Simulation summary

## lithium dysprosium sulfide (LiDyS2) (space group P6_3mc, No. 186)
PBEsol, harmonic, at constant volume results
harmonic lattice specific heat at 298 K computed with the PBEsol functional: 92.0 J/(mol K)

## strontium iridium nitride (SrIrN) (space group P4_2/mmc, No. 131)
PBEsol, harmonic, at constant volume results
harmonic lattice specific heat at 298 K computed with the PBEsol functional: 62.1 J/(mol K)

## iridium aluminum germanide (Ir2AlGe2) (space group P-3m1, No. 164), element: Ge
PBEsol, harmonic, at constant volume results
harmonic lattice specific heat at 298 K computed with the PBEsol functional: 117.0 J/(mol K)

## cesium cadmium antimonide (CsCdSb) (space group P6_3/mmc, No. 194), element: Cs
PBEsol, harmonic, at constant volume results
harmonic lattice specific heat at 298 K computed with the PBEsol functional: 73.8 J/(mol K)

## potassium silver selenide (KAgSe) (space group P6_3/mmc, No. 194), element: K
PBEsol, harmonic, at constant volume results
harmonic lattice specific heat at 298 K computed with the PBEsol functional: 72.9 J/(mol K)

## radium strontium chloride (Ra2SrCl6) (space group Immm, No. 71)
PBEsol, harmonic, at constant volume results
harmonic lattice specific heat at 298 K computed with the PBEsol functional: 217.8 J/(mol K)

## Li2ICl (space group P-4m2, No. 115)
PBEsol, harmonic, at constant volume results
harmonic lattice specific heat at 298 K computed with the PBEsol functional: 90.8 J/(mol K)

## Mg2Co5SiB2 (space group P4/mbm)
PBEsol, harmonic, at constant volume results
harmonic lattice specific heat at 298 K computed with the PBEsol functional: 202 J/(mol K)

## ruthenium germanide (RuGe) (space group Pm-3m, No. 221), element: Ge
PBEsol, harmonic, at constant volume results
harmonic lattice specific heat at 298 K computed with the PBEsol functional: 46.8 J/(mol K)

## delafossite CuRhO2
PBEsol, harmonic, at constant volume results
harmonic lattice specific heat at 298 K computed with the PBEsol functional: 74.4 J/(mol K)

## Li2GeN2 (space group P-3m1, No. 164)
PBEsol, harmonic, at constant volume results
harmonic lattice specific heat at 298 K computed with the PBEsol functional: 86.5 J/(mol K)

## Li9Y intermetallic (space group R-3m, No. 166), element: Y
PBEsol, harmonic, at constant volume results
harmonic lattice specific heat at 298 K computed with the PBEsol functional: 229 J/(mol K)